Formula  Symmetry  System  Functional  Result
cubic BaS(100) on trigonal GeO₂(101̄1)  -  -  r2SCAN+rVV10 with HSE06 band edges  valence offset (film less substrate) 2.18 eV; conduction offset (film less substrate) -0.184 eV
Sr5Ti2N6  C2/c  C on N's site, site 8f at 0.21 0.1 0.43  r2SCAN with HSE06 band edges  unpaired electrons (charge 0) 1; unpaired electrons (charge -1) 0.00
LaY₆Se₈  Fm3̄m  -  r2SCAN+rVV10  wavelength (dip in reflectance) 540 nm; reflectance (dip in reflectance) 7 %
Fe₅W(PO₄)₆  P1  -  r2SCAN+U  energy above hull 25 meV/atom; density 3.87 g/cm³
C₆H₁₂MnO₁₄P₂  P1̄  -  r2SCAN+U+rVV10 shifted to the HSE06 gap  refractive index at 589 nm (at 36° from c) 1.53; refractive index at 589 nm (at 42° from a) 1.62; refractive index at 589 nm (at 19° from b) 1.79
(100)-oriented KAl₂GeAs surface  P2₁/c  -  r2SCAN+rVV10  surface energy 0.53 J/m²
Ta5Mo2  R-3m  -  GGA-PBEsol  density of states within about 0.2 eV of the Fermi level 0.956 states/eV per atom; shear modulus (Hill average) 70.65 GPa; Young's modulus (Hill average) 192.0 GPa; elastic constant C11 312.1 GPa; elastic constant C12 187.2 GPa; elastic constant C13 170.9 GPa
I4/mmm SnF4(001) on Pa-3 MgSe2(100)  -  -  r2SCAN+rVV10 with HSE06 band edges  valence offset (film less substrate) -4.51 eV; conduction offset (film less substrate) -1.63 eV
KFe₂Mo₂O₁₀H₃  C2/m  -  r2SCAN+U  energy above hull 14 meV/atom; density 3.76 g/cm³
hollandite KCr₄O₈  -  neutral Cr monovacancy, 26-atom cell, from the pure elements  GGA-PBEsol  formation energy 5.23 eV
TaAgAu₄  P4/mmm  -  r²SCAN  states at the Fermi level per eV per atom of its element (Ta 5d) 1.07; states at the Fermi level per eV per atom of its element (Ag 4d) 0.040; states at the Fermi level per eV per atom of its element (Au 5d) 0.11
RbAg₂TeBr₈  P1̄  -  r2SCAN+rVV10  electron mass (along b) 1.3 m_e; electron mass (at 11° from [10−1]) 9.1 m_e
HfRh₃B  Pm3̄m  -  r²SCAN  formation energy -0.82 eV per atom
Rb₂OsO₂Cl₄  I4/mmm  -  r2SCAN+rVV10 shifted to the HSE06 gap  refractive index at long wavelengths 1.87; electronic permittivity 3.51; refractive index at 589 nm 1.93; birefringence at long wavelengths 0.213; birefringence at 589 nm 0.256; Abbe number 21
Ba₂AuAl₆Si₄  R3̄m  -  r²SCAN  electrons per atom (filled shells, Ba 5p) 5.9; band centre from the Fermi level (filled shells, Ba 5p) -13.71 eV; electrons per atom (filled shells, Au 5d) 9.5; band centre from the Fermi level (filled shells, Au 5d) -6.32 eV; electrons per atom (filled shells, Al 3p) 2.1; band centre from the Fermi level (filled shells, Al 3p) -4.05 eV
AgAuO₂  Pmmm  -  r²SCAN  states at Fermi level with spin-orbit coupling 0.15 per eV per atom